{"compound": "ZnAl₃", "space_group": "Pm3̄m, #221", "method": "r2SCAN, from the optical spectrum", "conduction-electron plasma energy [eV]": 11.86}
{"compound": "MgPtGe", "space_group": "Pnma, #62", "method": "r2SCAN, from the optical spectrum", "conduction-electron plasma energy [eV]": 4.88}
{"compound": "PdGaAl", "space_group": "Pnma", "method": "r2SCAN, from the optical spectrum", "conduction-electron plasma energy [eV]": 8.25}